RuLaGe [P2_1/c] by r2SCAN => total magnetization per formula unit 0.00 Bohr magnetons
CdCl2-type nickel(II) chloride by revPBE (remark: it relaxed far from the starting structure) => net moment per formula unit 2.00 μB
Pd13Cr3 [Amm2] by r2SCAN => total spin moment 0.00 μB per formula unit
sodium tetrahydroxyborate (NaH4BO4) [C2] by r2SCAN+rVV10 => net moment 0.00 μB/formula unit
KSn2VBr8 [P-1] by r2SCAN+U+rVV10 => total magnetization per formula unit 0.00 Bohr magnetons
Fe3Ni5Pt8 [Amm2] by rev-vdW-DF2 (remark: another spin order may be lower) => net moment 14.60 μB/formula unit
gallium(III) sulfide (Ga2S3) [Imm2] by HSE06 => total magnetic moment 0.00 μB per formula unit
BaPd2Ag2In [Cmmm] by r2SCAN => total magnetic moment per formula unit 0.00 μB
MnCrP2 [P-3m1] by PBE (remark: another spin order may be lower) => net moment per formula unit 1.35 μB
Sn2MgLi5 [I-42d] by r2SCAN => net moment per formula unit 0.00 μB
ytterbium borate (YbBO3) [R-3c] by r2SCAN => total spin moment per formula unit 0.00 μB
MnHgCs2F6 [Fm-3m] by r2SCAN+U => total magnetic moment per formula unit 0.00 μB
Cd31TeSe24S8 [Cm] by HSEsol => M_tot 0.00 μB per formula unit
Pt2TeBr2 [I-4m2] by r2SCAN+D4 => total magnetic moment 0.00 μB/formula unit
VHfSi2O7 [C2] by WC (remark: other calculations of this phase find no net moment) => magnetic moment per formula unit 3.00 μB
AcGe2 [I4_1/amd] by r2SCAN => net moment 0.00 μB/formula unit
LiCuO2 [P-1] by r2SCAN+U => net moment 0.00 μB/formula unit
CuSn7O8 [Cm] by HSE06 (remark: another spin order may be lower) => total magnetic moment 1.00 μB/formula unit
Ag6NaO8 [Fm-3m] by r2SCAN => total magnetic moment 0.00 μB/formula unit
Pd4RhV5 [P4/mmm] by r2SCAN => net moment per formula unit 0.00 μB
InGd [Pm-3m] by PBEsol (remark: another spin order may be lower) => total spin moment 7.16 μB per formula unit
MgNiGaO4 [Imma] by HSE06 (remark: another spin order may be lower) => total magnetic moment 1.00 μB/formula unit
Cu3Ge4TcO12 [R-3] by r2SCAN => total magnetic moment per formula unit 0.00 μB
Nb2VAu9 [P-3m1] by r2SCAN (remark: doubtful: two programs disagree under PBEsol; another spin order may be lower) => total spin moment per formula unit 8.74 μB